DFT results

We ran r2SCAN+U on AgMn4O8 [#12] and found that its plasma energy ħω_p is 1.49 eV, its RMS Fermi velocity is 2.38 ×10⁵ m/s, its product of resistivity and mean free path is 54.1 ×10⁻¹⁶ Ω m², its ħω_p,min is 0.98 eV, its Drude plasma energy (maximum over directions) is 2.17 eV and its ρλ along the most favorable axis is 27.6 ×10⁻¹⁶ Ω m².
We ran r2SCAN on Ce3PrNd2N6 [#12] and found that its plasma energy ħω_p is 2.40 eV, its RMS Fermi velocity is 2.66 ×10⁵ m/s, its product of resistivity and mean free path is 26.6 ×10⁻¹⁶ Ω m², its ħω_p,min is 1.91 eV, its Drude plasma energy (maximum over directions) is 2.63 eV and its ρλ along the most favorable axis is 22.7 ×10⁻¹⁶ Ω m².